Calculations on Zn2FeZr3 (space group Cmmm) with r²SCAN yield a first-neighbor distance r(Zr–Fe) of 2.77 Å and a first-neighbor distance r(Zr–Zn) of 2.83 Å. Calculations on CoBe2Cl6 (space group C2/c) with r²SCAN+U yield a first-neighbor distance r(Be–Cl) of 2.02 Å and a first-neighbor distance r(Co–Cl) of 2.28 Å. With r²SCAN, we obtain for Co3Ga (space group I4/mmm) a distance between nearest cobalt atoms of 2.53 Å and a first-neighbor distance r(Co–Ga) of 2.53 Å. Calculations on Zn3Ni4 (space group R-3) with r²SCAN yield a first-neighbor distance r(Ni–Zn) of 2.43 Å and a distance between nearest nickel atoms of 2.45 Å. Calculations on Ni2LaSi2 (space group P4/nmm) with r²SCAN yield a first-neighbor distance r(Ni–Si) of 2.35 Å and a first-neighbor distance r(La–Ni) of 3.13 Å. Calculations on Bi2La6SbTe3 (space group C2/m) with r²SCAN+rVV10 yield a first-neighbor distance r(La–Sb) of 3.21 Å, a first-neighbor distance r(La–Bi) of 3.26 Å and a first-neighbor distance r(La–Te) of 3.27 Å. Calculations on CoRb2Te2 (space group Ibam) with r²SCAN+rVV10 yield a first-neighbor distance r(Co–Te) of 2.63 Å and a first-neighbor distance r(Rb–Co) of 3.64 Å. With r²SCAN+rVV10, we obtain for Ce4Te3S4 (space group C2/m) a first-neighbor distance r(Ce–S) of 2.80 Å, a distance between nearest tellurium atoms of 2.80 Å and a first-neighbor distance r(Ce–Te) of 3.22 Å. With r²SCAN, we obtain for SnNb2Ta (space group Ama2) a first-neighbor distance r(Ta–Nb) of 2.61 Å, a distance between nearest niobium atoms of 2.62 Å and a first-neighbor distance r(Nb–Sn) of 2.95 Å. With r²SCAN+rVV10, we obtain for SnNa2K3P3 (space group Cmce) a first-neighbor distance r(Sn–P) of 2.54 Å, a first-neighbor distance r(Na–P) of 2.86 Å and a first-neighbor distance r(K–P) of 3.28 Å. With r²SCAN, we obtain for Nb3FeN (space group Cmcm) a first-neighbor distance r(Nb–N) of 2.17 Å and a first-neighbor distance r(Nb–Fe) of 2.54 Å. With r²SCAN, we obtain for Y8C3NSe4 (space group R-3m) a first-neighbor distance r(Y–C) of 2.53 Å, a first-neighbor distance r(Y–N) of 2.54 Å and a first-neighbor distance r(Y–Se) of 2.89 Å. Calculations on Ni2AuZn8 (space group C2/m) with r²SCAN yield a first-neighbor distance r(Ni–Zn) of 2.48 Å, a distance between nearest zinc atoms of 2.56 Å and a first-neighbor distance r(Au–Zn) of 2.72 Å. Calculations on CuPd14Mg (space group Amm2) with r²SCAN yield a first-neighbor distance r(Pd–Cu) of 2.71 Å, a first-neighbor distance r(Mg–Pd) of 2.72 Å and a distance between nearest palladium atoms of 2.73 Å. With r²SCAN, we obtain for ScZrAl (space group P4/nmm) a first-neighbor distance r(Sc–Al) of 2.98 Å and a first-neighbor distance r(Zr–Al) of 3.00 Å. Calculations on AgCu2Mg (space group Pmmn) with r²SCAN yield a first-neighbor distance r(Cu–Ag) of 2.66 Å and a first-neighbor distance r(Mg–Cu) of 2.70 Å.